## CaAgAu4 (F-43m)
r2SCAN results
calculated energy gap including spin-orbit interaction: 0.00 eV

## Tl3AsPo3 (R3m, no. 160)
r2SCAN+rVV10 results
calculated energy gap including spin-orbit interaction: 0.00 eV

## Mg2Pt4ZnSi3 (P-4m2, no. 115)
r2SCAN results
calculated energy gap including spin-orbit interaction: 0.00 eV

## ZrPt6In (P4/mmm, no. 123)
r2SCAN results
calculated energy gap including spin-orbit interaction: 0.00 eV

## TiAu6In2 (C2/m)
r2SCAN results
calculated energy gap including spin-orbit interaction: 0.00 eV

## Sr2AuAl (P21/m)
r2SCAN results
calculated energy gap including spin-orbit interaction: 0.00 eV

## AcRhPN (P4/nmm, no. 129)
r2SCAN results
calculated energy gap including spin-orbit interaction: 0.00 eV

## Ba2PtSn2 (C2/m, no. 12)
r2SCAN results
calculated energy gap including spin-orbit interaction: 0.00 eV